RbK₂GeF₈ [P2/m] by r²SCAN -> average QTAIM charge of Rb 0.93 e, average QTAIM charge of K 0.91 e, average QTAIM charge of Ge 2.78 e, average QTAIM charge of F -0.69 e
Ba$_4$In$_2$O [I4$_1$/amd] by r²SCAN -> volume 33.4 A^3/atom
AgPt [P4/mmm], 1/1 superlattice by r²SCAN -> density of electronic states g(E) within roughly 0.4 eV on either side of the Fermi level 0.697 states/eV per atom, Drude plasma energy ħω_p averaged over directions 6.981 eV, intraband plasma energy for polarisation parallel to the basal plane 7.829 eV, Drude plasma frequency for light polarized along c 4.862 eV, bulk resistivity × MFP, directional mean 8.875 10⁻¹⁶ Ω m², resistivity–mean free path product in the basal plane 7.083 10⁻¹⁶ Ω m²
BiTiS$_2$ [P3m1] by r2SCAN+rVV10 -> occupied S 3p band center relative to the Fermi level -4.03 eV
BaV$_8$O$_{16}$ [P$\bar{1}$] by r2SCAN+U -> formation energy from the elements -2.60 eV/atom
ZrRh$_2$Pt$_8$ [C2/m] by r²SCAN -> Zr-4d N(E$_F$) per eV per Zr atom 0.22, Rh-4d N(E$_F$) per eV per Rh atom 1.70, Pt-5d N(E$_F$) per eV per Pt atom 0.88
Tb$_3$ReO$_7$ [Amm2] by r²SCAN -> B$_0$ 145 GPa
Fe2MnSn [Cmcm], double counting: fixed, bands: r2scan, kelvin: 600 by r2SCAN+DMFT at 600 K with a fixed double counting -> magnetic-ion contribution to the states at the poorer edge of the DMFT gap (0 if there is no gap or a wide band sets it) 0.00 %, mean persistent Mn moment (DMFT) 2.93 μB
silver(I) selenate (Ag$_2$SeO$_4$) [Fddd] by r2SCAN with spin–orbit coupling -> electronic band gap at the r2SCAN+SOC level 0.88 eV
CdGa4As4S [R3m], S vacancy by r2SCAN with HSE06 band edges -> number of unpaired electrons in the 0 charge state 0.00, number of unpaired electrons in the -1 charge state 1
beryllium telluride (BeTe) [F$\bar{4}$3m] by HSE06 -> theoretical bandgap 2.69 eV; vs measured: band gap 2.8 eV (indirect)
MgCu$_3$ [Pm$\bar{3}$m] by r²SCAN -> wavelength of the reflectance dip 500 nm, R at the reflectance dip 46 %
TiVB3 [Cmcm] by r²SCAN -> B$_0$ 272 GPa
(0001) AlSiS surface [R$\bar{3}$m] by r²SCAN -> specific surface energy 0.03 J m⁻²
MnAsTe [P2$_1$/c] by HSE06 -> theoretical band gap in one spin channel 1.27 eV
RbBaNpS$_4$ [I4mm], 237Np Mössbauer effect by r2SCAN+rVV10 -> isomeric shift of Np referred to NpAl$_2$ -23 mm/s
Cu$_2$NiSn [P4/mmm] by MACE-MPA-0 (machine-learned potential) -> B$_0$ 127 GPa
K$_3$DyV$_2$O$_8$ [P$\bar{3}$m1] by r²SCAN (remark: has imaginary modes) -> softest phonon mode frequency (negative if unstable) -52 1/cm, upper limit of the phonon spectrum 1011 1/cm, highest zone-centre LO frequency 1011 1/cm
(130) Al$_2$Te$_2$Se surface [Imm2], top layer Al, then Te by r2SCAN+rVV10 -> specific surface energy 0.43 J m⁻²
Ta$_{11}$ReGe$_{24}$ [C222] by r²SCAN -> volume 15.9 A^3/atom
C6H3KN8O9 [P-1] by r2SCAN+rVV10 shifted to the HSE06 gap -> direct-transition absorption onset at α = 1 × 10⁴ cm⁻¹ 3.13 eV, theoretical absorption onset relative to the band gap 0.07 eV, direct-transition absorption onset at α = 10 × 10⁴ cm⁻¹ 3.20 eV, α$_{dir}$(589 nm) 0.00 per μm, ideal PCE at 0.5 μm absorber thickness (direct transitions only) 3.3 %
dicalcium stannate (Ca$_2$SnO$_4$) [Pbam] by r2SCANh -> theoretical bandgap 4.42 eV; vs measured: band gap 5.05 eV
Na$_2$CeAcSe$_4$ [P2/m] by HSE06 -> theoretical bandgap 2.94 eV
CsLiTe [Pnma] by PET-OMat-S (machine-learned potential) -> B$_0$ 11 GPa